[r²SCAN] Ni13Fe3 (Amm2): mean Bader charge (Fe) = 0.40 e, mean Bader charge (Ni) = -0.09 e
[r²SCAN with HSE06 band edges] γ-BiB3O6, Sn_Bi, in the growth that favours it most: formation energy with Fermi level at valence band top (charge 0) = 1.39 eV, formation energy with Fermi level at valence band top (charge -1) = 3.55 eV